Simulation summary

With r2SCAN with hybrid band edges, we obtain for a-MgSiO₃ deposited on GaAs (remark: a learned potential made the glass; this method failed its lab check) an E_c(MgSiO₃) - E_c(GaAs) of 2.687 eV and an E_v(GaAs) - E_v(MgSiO₃) of 3.942 eV.
Calculations on trigonal InSnTe₃ in P3̄1m with r2SCAN+rVV10 yield a conduction-band effective mass parallel to the ab plane of 0.24 mₑ and an effective electron mass in the c direction of 0.30 mₑ.
With DD-RSH-CAM with spin-orbit coupling, we obtain for triclinic La₈Sc₈SbAsSe₂₀Br₂ in P1 a calculated band gap E_g of 2.0 eV.
Calculations on trigonal CaMg₂PAs in P3m1 with r²SCAN yield an average volume per atom of 22 A^3/atom.
Calculations on O_P in rhombohedral Ca₈AsP₃I₄ in R3̄m (growth conditions most conducive to defect formation) with r2SCAN+rVV10 with HSE06 band edges (remark: further charges may be stable) yield a charge-state +1 formation energy (E_F at the VB maximum) of -0.34 eV.
With r²SCAN, we obtain for tetragonal LaAu₂Sn₂ in P4/nmm an interband part of Im ε(ω) at a photon energy of 0.5 eV of 44, an interband part of Im ε(ω) at a photon energy of 0.75 eV of 30, an interband part of Im ε(ω) at a photon energy of 1 eV of 24, an interband part of Im ε(ω) at a photon energy of 1.25 eV of 23, an interband part of Im ε(ω) at a photon energy of 1.5 eV of 25 and an interband part of Im ε(ω) at a photon energy of 2 eV of 21.
Calculations on monoclinic La₆SnP₂Se₃ in C2/m with r2SCAN+rVV10 yield an interband part of Im ε(ω) at a photon energy of 0.5 eV of 10, an interband part of Im ε(ω) at a photon energy of 0.75 eV of 4.8, an interband part of Im ε(ω) at a photon energy of 1 eV of 4.6, an interband part of Im ε(ω) at a photon energy of 1.25 eV of 5.9, an interband part of Im ε(ω) at a photon energy of 1.5 eV of 6.5 and an interband part of Im ε(ω) at a photon energy of 2 eV of 4.4.
Calculations on YAgGe in F-43m (at 600 K) with r²SCAN yield a median mean free path of heat carriers of 38 nm, a v_median of heat-carrying phonons of 2.3 km s⁻¹ and a median lifetime of the phonons responsible for heat conduction of 13 ps.
Calculations on hexagonal TiBiS₂ in P6̄m2 (shear strain of +1.8% between the [112̄0] and [0001] directions) with WC yield a net magnetization of 0.0 μB per atom.
With HSE, we obtain for the (Si_Ga + Si_Ga) complex in CuAu-I ordered InGaAs₂ in P4̄m2 (alloy with ordered site occupancy) (remark: Si_Ga–Si_Ga(+2) can rearrange into a lower defect) a complex binding energy for Fermi level at the valence band maximum (energy released on pairing) of -0.30 eV, a complex binding energy for Fermi level in the middle of the gap (energy released on pairing) of -0.30 eV, a complex binding energy for Fermi level at the conduction band minimum (energy released on pairing) of -0.30 eV and a complex binding energy for neutral pair from neutral constituents (energy released on pairing) of -0.30 eV.
Calculations on TiRh2Ni in P4/mmm with GGA-PBEsol yield an elastic modulus C13 of 191.5 GPa, an elastic modulus C33 of 345.1 GPa, an elastic modulus C44 of 160.1 GPa, a Poisson's ratio (Hill) of 0.277, a longitudinal sound speed in the polycrystalline material of 6.435 km s⁻¹ and a v_t (polycrystal) of 3.575 km s⁻¹.
Calculations on CuHg3AlO5 in P21 with r2SCAN+rVV10 yield an average volume per atom of 14 A^3/atom.